Q: What does r²SCAN+U+rVV10 give for CrNH3F3 in Aem2?
A: The net spin moment is 0.0 μ_B/atom.

Q: What does HSE06 give for SnNiFe2 in P4/mmm?
A: The net spin moment is 1.6 μ_B/atom.

Task: estimate the r²SCAN result for MnTi4Se8 in R-3m.
Answer: net spin moment 0.5 μ_B/atom

Task: estimate the r²SCAN result for V2GaMn2Se8 in Imm2.
Answer: net spin moment 0.8 μ_B/atom

Q: What does rVV10 give for MnTi2Se4S2 in C2/m?
A: The net spin moment is 0.3 μ_B/atom.

Q: What does PBEsol give for Pb2Sc4O in I4/mmm (remark: the magnetic order is undecided)?
A: The net spin moment is 0.1 μ_B/atom.

Q: What does PBE give for double perovskite EuBa2SbO6?
A: The net spin moment is 0.6 μ_B/atom.

Task: estimate the r²SCAN result for Sc6SeS3 in P21/m.
Answer: net spin moment 0.1 μ_B/atom

Q: What does HISS give for Pt3GdGe in P4mm (cell parameters taken from ScPt3Ge)?
A: The net spin moment is 1.4 μ_B/atom.

Task: estimate the r²SCAN result for W3NpK2O12 in R-3m.
Answer: net spin moment 0.0 μ_B/atom

Q: What does r²SCAN+rVV10 give for PuAgNaSe3 in Cmcm?
A: The net spin moment is 0.0 μ_B/atom.

Task: estimate the r²SCAN+U+rVV10 result for MnKRbI4 in P21/m.
Answer: net spin moment 0.0 μ_B/atom

Q: What does PBEsol give for a (110) film of MnFe3PtPd (about 8 Å thick (on the ordered crystal's own axes)) (remark: doubtful)?
A: The net spin moment is 1.4 μ_B/atom.

Task: estimate the r²SCAN result for AgGdSi in P-62m.
Answer: net spin moment 0.0 μ_B/atom

Task: estimate the r²SCAN result for MnTi2Sc in Pmmn.
Answer: net spin moment 0.0 μ_B/atom

Q: What does r²SCANh give for V3Be3Li4O12Cl in P-43n?
A: The net spin moment is 0.0 μ_B/atom.